Computed values

Within r²SCAN, Au2CaSrGe2 (P-3m1, #164) is found to have an EFG V_zz (Sr) of -1.51 ×10²¹ V/m², a quadrupole asymmetry parameter for strontium of 0.00, a magnitude of the Sr quadrupole coupling constant of 11.1 MHz, a highest ν_NQR(Sr) of 1.86 MHz and an EFG V_zz (Ca) of 0.00 ×10²¹ V/m². The (01-12) surface of Ba3NiTa2O9 (P-3m1) (ending in half a plane of O over Ba) was studied in r2SCAN+U, where its surface energy σ equals 1.04 J/m². Sodium replacing dysprosium (Na_Dy) in dysprosium oxide (Ia-3, #206) (Wyck. 8a, frac. coords. 0 0 0) was studied in HSE06 (remark: further charges may be stable; 4f levels left out), where its (-/2+) level relative to the valence band maximum equals 0.96 eV, its (-/2+) level's depth below the conduction band minimum equals 4.52 eV, its (2-/-) level relative to the valence band maximum equals 1.09 eV and its (2-/-) level's depth below the conduction band minimum equals 4.40 eV. SnZnAg6 (P-1, #2) was studied in r²SCAN, where its absorption cross section per particle volume (C_abs/V) for a small sphere immersed in water, 400 to 700 nm equals 18 μm²/μm³ and its absorption cross section per particle volume (C_abs/V) for a small sphere immersed in water, 700 to 1350 nm equals 2.6 μm²/μm³. Zr2WMo (P4mm) was studied in MACE-MPA-0 (machine-learned potential), where its polycrystalline shear modulus in the Voigt-Reuss-Hill approximation equals 47.39 GPa, its Young's modulus (Voigt–Reuss–Hill average) equals 128.8 GPa, its elastic constant C11 equals 296.0 GPa, its elastic constant C12 equals 104.8 GPa, its elastic constant C13 equals 126.0 GPa and its elastic constant C33 equals 149.4 GPa. Sr4N2IBr (R-3m) was studied in HSE06, where its calculated smallest valence-to-conduction band separation at the same k-point equals 2.88 eV, its calculated band gap in the presence of spin-orbit coupling equals 2.87 eV and its calculated E_g^dir (with SOC) equals 2.87 eV. Within r2SCAN+rVV10, BiZnSr2N (P21/m, #11) is found to have a calculated bandgap energy of 0.46 eV. AlZnNiLa (R3m, #160) was studied in PBEsol, where its formation energy from the elements equals -0.41 eV per atom.